| compound | symmetry | theory | remark | result |
|---|---|---|---|---|
| Ca6Sn2NH | Fm-3m | r2SCAN | - | constant-volume heat capacity at 50 K 70 J/(mol K); constant-volume heat capacity at 100 K 139 J/(mol K); constant-volume heat capacity at 200 K 195 J/(mol K); constant-volume heat capacity at 298 K 217 J/(mol K); constant-volume heat capacity at 600 K 239 J/(mol K); constant-volume heat capacity at 1000 K 246 J/(mol K) |
| La2Rh2Ge3 | #63 | r2SCAN | - | energy above the convex hull 108 meV/atom; atomization energy per atom 5.21 eV atom⁻¹; electronic DOS g(EF) 0.53 per eV per atom; bare electronic specific heat coefficient γ 8.68 mJ/(mol K²); crystallographic density Dx 8.10 g/cm^3 |
| Ge3AsTe4 | #44 | r2SCAN+rVV10 | - | energy above the convex hull 84 meV/atom; atomization energy per atom 3.13 eV atom⁻¹; electronic DOS g(EF) 0.32 per eV per atom; bare electronic specific heat coefficient γ 6.00 mJ/(mol K²); crystallographic density Dx 6.40 g/cm^3; ΔHf (incl. SOC) 0.036 eV atom⁻¹ |
| Hf3N4 | #12 | r2SCAN | - | vibrational entropy at 50 K 11.2 J/(mol K); vibrational entropy at 100 K 39.2 J/(mol K); vibrational entropy at 200 K 93.8 J/(mol K); vibrational entropy at 298 K 141.4 J/(mol K); vibrational entropy at 600 K 245.0 J/(mol K); vibrational entropy at 1000 K 329.7 J/(mol K) |
| PdSbAs | #31 | PBEsol+DMFT | - | electronic specific heat coefficient Cel/T 3.582 mJ/(mol K²) |
| Yb5Au3 | I4/mcm | r2SCAN | - | energy above the convex hull 0.0 meV/atom; atomization energy per atom 3.34 eV atom⁻¹; electronic DOS g(EF) 0.88 per eV per atom; bare electronic specific heat coefficient γ 16.64 mJ/(mol K²); crystallographic density Dx 11.67 g/cm^3; ΔHf (incl. SOC) -0.826 eV atom⁻¹ |
| HfZr4Ru | #12 | r2SCAN | - | energy above the convex hull 77 meV/atom; atomization energy per atom 6.11 eV atom⁻¹; electronic DOS g(EF) 0.67 per eV per atom; bare electronic specific heat coefficient γ 9.48 mJ/(mol K²); crystallographic density Dx 8.54 g/cm^3; ΔHf (incl. SOC) -0.213 eV atom⁻¹ |
| amorphous Si15Ge5Se80 | - | r2SCAN+rVV10 | a learned potential made the glass | phonon entropy at 300 K 4.74 k_B per atom; zero-point energy 32.2 meV/atom |